[r2SCAN+rVV10] PaHTeI [R3m]: first-neighbor distance r(Pa–H) = 2.34 angstrom, first-neighbor distance r(Pa–Te) = 3.06 angstrom, first-neighbor distance r(H–I) = 3.14 angstrom
[DFT-r2SCAN] Au8Cu3 [C2/m]: first-neighbor distance r(Cu–Au) = 2.72 angstrom
[DFT-r2SCAN] Zn3Cu [Cmcm]: first-neighbor distance r(Cu–Zn) = 2.60 angstrom, distance between nearest zinc atoms = 2.61 angstrom
[DFT-r2SCAN] BaCo2Ga3Al6 [P6/mmm]: first-neighbor distance r(Co–Ga) = 2.28 angstrom, first-neighbor distance r(Co–Al) = 2.54 angstrom, first-neighbor distance r(Ba–Al) = 3.55 angstrom
[r2SCAN+rVV10] Ca3Sr2Sb4 [P2_1/c]: distance between nearest antimony atoms = 2.89 angstrom, first-neighbor distance r(Ca–Sb) = 3.07 angstrom, first-neighbor distance r(Sr–Sb) = 3.28 angstrom
[r2SCAN+rVV10] YCeH2Cl4 [P-6m2]: first-neighbor distance r(Ce–H) = 2.22 angstrom, first-neighbor distance r(Y–H) = 2.22 angstrom, first-neighbor distance r(Y–Cl) = 2.81 angstrom, first-neighbor distance r(Ce–Cl) = 2.87 angstrom
[DFT-r2SCAN] GaTlF4 [C2/c]: first-neighbor distance r(Ga–F) = 1.84 angstrom, first-neighbor distance r(Tl–F) = 2.65 angstrom
[DFT-r2SCAN] Al9Pt2Sr3 [Immm]: first-neighbor distance r(Pt–Al) = 2.53 angstrom, distance between nearest aluminum atoms = 2.69 angstrom, first-neighbor distance r(Sr–Al) = 3.24 angstrom